First-principles data

## LiCrW$_{2}$O$_{8}$ (space group C2/c), at T = 600 K
r2SCAN+U results
phonon frequency below which 50% of the heat is carried: 65 cm-1
phonon frequency below which 90% of the heat is carried: 355 cm-1

## alpha-SnS (space group Pnma), at 600 K
r2SCAN+rVV10 results
phonon frequency below which 50% of the heat is carried: 45 cm-1
phonon frequency below which 90% of the heat is carried: 108 cm-1

## Dy3WO6(BO3) (space group P63), at 600 K
r2SCAN results
phonon frequency below which 50% of the heat is carried: 47 cm-1
phonon frequency below which 90% of the heat is carried: 260 cm-1

## monoclinic PrCuS2 (space group P21/c), T/K = 300
r2SCAN results
phonon frequency below which 50% of the heat is carried: 34 cm-1
phonon frequency below which 90% of the heat is carried: 118 cm-1

## Rb$_{2}$SrP$_{2}$O$_{6}$ (space group C2/m), at T = 300 K
r2SCAN results
phonon frequency below which 50% of the heat is carried: 70 cm-1
phonon frequency below which 90% of the heat is carried: 516 cm-1

## Cu$_{4}$In$_{3}$AlSe$_{8}$ (space group P1), at T = 300 K
r2SCAN results
phonon frequency below which 50% of the heat is carried: 25 cm-1
phonon frequency below which 90% of the heat is carried: 47 cm-1

## MnTiVSe4 (space group Cm), at 600 K
r2SCAN results
phonon frequency below which 50% of the heat is carried: 53 cm-1
phonon frequency below which 90% of the heat is carried: 124 cm-1

## double perovskite lanthanum magnesium titanate, at T = 300 K
r2SCAN results
phonon frequency below which 50% of the heat is carried: 55 cm-1
phonon frequency below which 90% of the heat is carried: 236 cm-1